| formula | space group | functional | remark | result |
|---|---|---|---|---|
| AuSb₂ on a 4H-SiC(0001) substrate | - | r2SCAN with HSE06 band edges | this method failed its lab check | electron barrier 1.31 eV; hole barrier 1.83 eV |
| CuPd(110) on Na2O(111) (antifluorite structure) | - | r2SCAN+rVV10 | - | spacing 2.69 Å |
| intermetallic MnRu₂Zn | P4/mmm | r²SCAN | - | nearest neighbours (Mn–Ru) 2.56 Å; nearest neighbours (Ru–Zn) 2.61 Å |
| zirconium molybdenum oxide (ZrMo₂O₈) | C2/m | optB86b-vdW | - | exfoliation energy 30.2 meV/Å² |